First-principles data

DFT (r2SCAN) run on AsInO4 in #141, T/K = 300 finished: lattice contribution to the thermal conductivity along a within one grain of size 100 nm = 4.4 W/m·K, intragranular κ_lat along the b axis (grain size 100 nm) = 4.4 W/m·K, lattice thermal conductivity along the c axis within a single 100 nm grain = 5.5 W/m·K
r2SCAN+rVV10 run on strontium aluminum selenide SrAl2Se4 in #66, T/K = 600 finished: lattice contribution to the thermal conductivity along a within one grain of size 100 nm = 1.8 W/m·K, intragranular κ_lat along the b axis (grain size 100 nm) = 0.87 W/m·K, lattice thermal conductivity along the c axis within a single 100 nm grain = 0.75 W/m·K
DFT (r2SCAN) run on KP4N7 in Pnma, at 600 K finished: lattice contribution to the thermal conductivity along a within one grain of size 100 nm = 4.1 W/m·K, intragranular κ_lat along the b axis (grain size 100 nm) = 3.9 W/m·K, lattice thermal conductivity along the c axis within a single 100 nm grain = 4.6 W/m·K
DFT (r2SCAN) run on La4MgO13Si3 in #173, T/K = 300 finished: lattice contribution to the thermal conductivity along a within one grain of size 100 nm = 1.4 W/m·K, intragranular κ_lat along the b axis (grain size 100 nm) = 1.4 W/m·K, lattice thermal conductivity along the c axis within a single 100 nm grain = 1.5 W/m·K